{"compound": "tetragonal WSi2", "space_group": "I4/mmm", "method": "GGA-PBE", "unit cell volume [Å³]": 82.06, "number of formula units Z": 2}
{"compound": "Fe3Al3Si", "space_group": "R-3m", "method": "HSE06 hybrid DFT", "unit cell volume (hexagonal axes, 21 atoms) [Å³]": 256.0}
{"compound": "In2CS", "space_group": "P3m1", "method": "GGA-PBEsol", "unit cell volume [Å³]": 82.38, "number of formula units Z": 1, "volume per atom [Å³]": 20.59}
{"compound": "B4HfNb", "space_group": "No. 71", "method": "r2SCAN meta-GGA", "unit cell volume (Z = 2) [Å³]": 114.5}